{"compound": "SrCaCuGa", "space_group": "Amm2", "method": "r²SCAN", "Vzz(Sr) [×10²¹ V/m²]": -2.68, "ηQ(Sr)": 0.28, "Sr NQCC (absolute value) [MHz]": 19.7, "max. NQR freq. (Sr) [MHz]": 3.27, "Vzz(Ca) [×10²¹ V/m²]": 1.60, "ηQ(Ca)": 0.83}
{"compound": "LaZnBi2", "space_group": "P4/nmm", "method": "r²SCAN+rVV10", "Vzz(La) [×10²¹ V/m²]": -1.70, "ηQ(La)": 0.00, "La NQCC (absolute value) [MHz]": 8.47, "max. NQR freq. (La) [MHz]": 1.82, "Vzz(Zn) [×10²¹ V/m²]": -1.54, "ηQ(Zn)": 0.00}
{"compound": "SrPt₃Ga₆", "space_group": "P2₁/m", "method": "r²SCAN", "Vzz(Sr) [×10²¹ V/m²]": 4.23, "ηQ(Sr)": 0.02, "Sr NQCC (absolute value) [MHz]": 31.2, "max. NQR freq. (Sr) [MHz]": 5.20}
{"compound": "Ra₂MgBr₆", "space_group": "P2₁/c", "method": "r²SCAN+rVV10", "Vzz(Ra) [×10²¹ V/m²]": 7.07, "ηQ(Ra)": 0.73, "Vzz(Mg) [×10²¹ V/m²]": 0.60, "ηQ(Mg)": 0.78, "Mg NQCC (absolute value) [MHz]": 2.88, "max. NQR freq. (Mg) [MHz]": 0.790}
{"compound": "Hf₆PtAu", "space_group": "Pm3̄", "method": "r²SCAN", "Vzz(Hf) [×10²¹ V/m²]": 27.4, "ηQ(Hf)": 0.32, "Hf NQCC (absolute value) [MHz]": 2236, "max. NQR freq. (Hf) [MHz]": 474, "Vzz(Pt) [×10²¹ V/m²]": 0.00, "Vzz(Au) [×10²¹ V/m²]": 0.00}
{"compound": "δ-Ti3Hg", "space_group": "Pm-3m", "method": "r²SCAN", "Vzz(Ti) [×10²¹ V/m²]": -0.39, "ηQ(Ti)": 0.00, "Ti NQCC (absolute value) [MHz]": 2.35, "max. NQR freq. (Ti) [MHz]": 0.504, "Vzz(Hg) [×10²¹ V/m²]": 0.00}
{"compound": "K₅PdO₂I", "space_group": "P4/mmm", "method": "r²SCAN+rVV10", "Vzz(O) [×10²¹ V/m²]": 6.75, "ηQ(O)": 0.00, "O NQCC (absolute value) [MHz]": 4.18, "max. NQR freq. (O) [MHz]": 1.25, "Vzz(I) [×10²¹ V/m²]": 1.31, "ηQ(I)": 0.00}
{"compound": "ZrFeAl₄", "space_group": "Pmma", "method": "r²SCAN", "Vzz(Zr) [×10²¹ V/m²]": 5.84, "ηQ(Zr)": 0.84, "Zr NQCC (absolute value) [MHz]": 24.8, "max. NQR freq. (Zr) [MHz]": 6.74, "Vzz(Fe) [×10²¹ V/m²]": -3.17, "ηQ(Fe)": 0.10}
{"compound": "Sr2HfO4", "space_group": "Pbam", "method": "r²SCAN", "Vzz(Sr) [×10²¹ V/m²]": -8.72, "ηQ(Sr)": 0.15, "Sr NQCC (absolute value) [MHz]": 64.3, "max. NQR freq. (Sr) [MHz]": 10.7, "Vzz(Hf) [×10²¹ V/m²]": 31.5, "ηQ(Hf)": 0.94}
{"compound": "RbNa₆BiO₆", "space_group": "R3̄m", "method": "r²SCAN", "Vzz(O) [×10²¹ V/m²]": 10.2, "ηQ(O)": 0.14, "O NQCC (absolute value) [MHz]": 6.30, "max. NQR freq. (O) [MHz]": 1.88}
{"compound": "Y₃AsSe₂", "space_group": "P3̄m1", "method": "r²SCAN", "Vzz(As) [×10²¹ V/m²]": 1.42, "ηQ(As)": 0.00, "As NQCC (absolute value) [MHz]": 10.7, "max. NQR freq. (As) [MHz]": 5.34, "Vzz(Se) [×10²¹ V/m²]": -0.70, "ηQ(Se)": 0.00}
{"compound": "K₃VTe₂Se₂", "space_group": "Fmm2", "method": "r²SCAN+rVV10", "Vzz(V) [×10²¹ V/m²]": -1.24, "ηQ(V)": 0.16, "V NQCC (absolute value) [MHz]": 1.55, "max. NQR freq. (V) [MHz]": 0.332, "Vzz(Te) [×10²¹ V/m²]": 13.0, "ηQ(Te)": 0.74}
{"compound": "CaAcPH2", "space_group": "Cmcm", "method": "r²SCAN", "Vzz(P) [×10²¹ V/m²]": 2.30, "ηQ(P)": 0.68, "Vzz(H) [×10²¹ V/m²]": 0.074, "ηQ(H)": 0.91, "H NQCC (absolute value) [MHz]": 0.0051, "max. NQR freq. (H) [MHz]": 0.005}
{"compound": "B₄PoO₈", "space_group": "C2/c", "method": "r²SCAN", "Vzz(Po) [×10²¹ V/m²]": 57.9, "ηQ(Po)": 0.85}
{"compound": "VFe₂Pd₆", "space_group": "C2/m", "method": "r²SCAN", "Vzz(V) [×10²¹ V/m²]": -1.20, "ηQ(V)": 0.18, "V NQCC (absolute value) [MHz]": 1.51, "max. NQR freq. (V) [MHz]": 0.323, "Vzz(Fe) [×10²¹ V/m²]": -0.84, "ηQ(Fe)": 0.78}
{"compound": "Sm₂Tc₂O₇", "space_group": "Fd3̄m", "method": "r²SCAN", "Vzz(Tc) [×10²¹ V/m²]": 6.84, "ηQ(Tc)": 0.06, "Tc NQCC (absolute value) [MHz]": 21.3, "max. NQR freq. (Tc) [MHz]": 3.55}
{"compound": "La2Pd5Ge", "space_group": "I4mm", "method": "r²SCAN", "Vzz(La) [×10²¹ V/m²]": 6.88, "ηQ(La)": 0.16, "La NQCC (absolute value) [MHz]": 34.3, "max. NQR freq. (La) [MHz]": 7.32, "Vzz(Ge) [×10²¹ V/m²]": 4.85, "ηQ(Ge)": 0.00}
{"compound": "V2Pd6Zn", "space_group": "Fmmm", "method": "r²SCAN", "Vzz(V) [×10²¹ V/m²]": -1.58, "ηQ(V)": 0.45, "V NQCC (absolute value) [MHz]": 1.98, "max. NQR freq. (V) [MHz]": 0.416, "Vzz(Zn) [×10²¹ V/m²]": 1.24, "ηQ(Zn)": 0.78}
{"compound": "K₂CdHfS₄", "space_group": "P2/m", "method": "r²SCAN", "Vzz(Cd) [×10²¹ V/m²]": 9.25, "ηQ(Cd)": 0.02, "Vzz(Hf) [×10²¹ V/m²]": -9.55, "ηQ(Hf)": 0.54, "Hf NQCC (absolute value) [MHz]": 778, "max. NQR freq. (Hf) [MHz]": 162}
{"compound": "V4ZnGa3", "space_group": "Pmna", "method": "r²SCAN", "Vzz(Zn) [×10²¹ V/m²]": -6.34, "ηQ(Zn)": 0.42, "Zn NQCC (absolute value) [MHz]": 18.7, "max. NQR freq. (Zn) [MHz]": 5.43}
{"compound": "La₂CoPt", "space_group": "Amm2", "method": "r²SCAN", "Vzz(Co) [×10²¹ V/m²]": 5.19, "Co NQCC (absolute value) [MHz]": 52.7, "max. NQR freq. (Co) [MHz]": 11.3}
{"compound": "MnVO(PO₄)", "space_group": "P1̄", "method": "r²SCAN+U", "Vzz(Mn) [×10²¹ V/m²]": -6.30, "ηQ(Mn)": 0.79, "Mn NQCC (absolute value) [MHz]": 50.3, "max. NQR freq. (Mn) [MHz]": 13.8, "Vzz(V) [×10²¹ V/m²]": -5.51, "ηQ(V)": 0.19}
{"compound": "Na₂Pd(OH)₆", "space_group": "P3̄", "method": "r²SCAN+rVV10", "Vzz(Na) [×10²¹ V/m²]": 0.77, "ηQ(Na)": 0.00, "Na NQCC (absolute value) [MHz]": 1.94, "max. NQR freq. (Na) [MHz]": 0.969, "Vzz(O) [×10²¹ V/m²]": -13.1, "ηQ(O)": 0.65}
{"compound": "YFeIr", "space_group": "Imma", "method": "r²SCAN", "Vzz(Y) [×10²¹ V/m²]": -1.52, "ηQ(Y)": 0.86, "Vzz(Fe) [×10²¹ V/m²]": -4.33, "ηQ(Fe)": 0.53}